1. Zn3Ge (Pm-3m), same cell size and shape as Cu3Ge: PBEsol EPC constant λ 0.359, electron mean free path λ (300 K) 18.69 nm
2. Ge3C (R3m), uniaxial [11-20] strain of -2.25%: PBEsol EPC constant λ 0.399, electron mean free path λ (300 K) 6.719 nm